Computed values

r2SCAN run on In4Rb5I9 (space group #75) finished: volume of the unit cell (Z = 1) = 966.2 Å³, volume per atom = 53.68 Å³
r2SCAN run on Au2RbPSe4 (space group #23) finished: volume of the unit cell (Z = 2) = 475.0 Å³
PBEsol run on paraelectric hexagonal GaYO3 finished: volume of the unit cell = 124.2 Å³, number of atoms in the cell = 10
PBEsol run on AlGaIn5Sb7 (space group #160) finished: volume of the unit cell (hexagonal axes, 42 atoms) = 1102 Å³
PBEsol run on Na3OCl (space group Pm-3m) finished: volume of the unit cell (5 atoms) = 90.03 Å³, volume per atom = 18.01 Å³
r2SCAN run on Y2ScTiGe2 (space group Cmcm) finished: volume of the unit cell = 534.0 Å³, number of atoms in the cell = 24, volume per atom = 22.25 Å³
r2SCAN+rVV10 run on Mg2CdS3 (space group Cc) finished: volume of the unit cell = 559.0 Å³, number of atoms in the cell = 24
PET-OMAD-S (machine-learned potential) run on WSe3 (space group #129) (remark: doubtful: it relaxed to a cell whose proportions differ from the given one's by over 8%) finished: volume of the unit cell = 259.2 Å³, number of formula units Z = 2
PET-OMAD-S (machine-learned potential) run on Si6CSn3Ge2 (space group C2) finished: volume of the unit cell = 512.8 Å³, number of atoms in the cell = 24
r2SCAN+rVV10 run on CaYPS (space group R3m) finished: volume of the unit cell (hexagonal axes) = 277.2 Å³, number of formula units Z = 3, volume per atom = 23.10 Å³
r2SCAN run on TiZnCsOF5 (space group #74) finished: volume of the unit cell = 555.8 Å³, number of atoms in the cell = 36
r2SCAN run on BiAgBa (space group #129) finished: volume of the unit cell = 199.4 Å³, number of formula units Z = 2
AM05 run on layered hexagonal AlN (space group #194) finished: volume of the unit cell = 39.05 Å³, number of atoms in the cell = 4
PBE+D3(BJ) run on ZrSnN2Cl2 (space group Pmm2) finished: volume of the unit cell = 118.0 Å³, number of formula units Z = 1
PBEsol run on LaCN2Br (space group #11) finished: volume of the unit cell = 164.2 Å³, number of formula units Z = 2
PBE+U run on CrIn2O5 (space group #63) finished: volume of the unit cell (Z = 4) = 433.0 Å³
PBEsol run on V2ZnMg3O8 (space group #166) finished: volume of the unit cell (hexagonal axes) = 435.4 Å³, number of atoms in the cell = 42
r2SCAN run on ReW (space group #221) finished: volume of the unit cell = 30.68 Å³, number of formula units Z = 1
PBEsol run on MnCrSb2O8 (space group #65) finished: volume of the unit cell = 261.5 Å³, number of formula units Z = 2
MACE-MPA-0 (machine-learned potential) run on GaP (space group #166) finished: volume of the unit cell (hexagonal axes, 12 atoms) = 247.8 Å³, volume per atom = 20.65 Å³
BEEF-vdW run on Ga3ScSe4Te2 (space group #5) finished: volume of the unit cell (Z = 2) = 540.1 Å³
r2SCAN run on AlCd6Cu11SrGe5Te24 (space group #1) finished: volume of the unit cell = 1423 Å³, number of formula units Z = 1
PBEsol run on Zn4MgTe2Se3 (space group #1) finished: volume of the unit cell = 252.9 Å³, number of atoms in the cell = 10, volume per atom = 25.29 Å³
PBEsol run on Rh2Tc (space group #187) finished: volume of the unit cell = 81.96 Å³, number of atoms in the cell = 6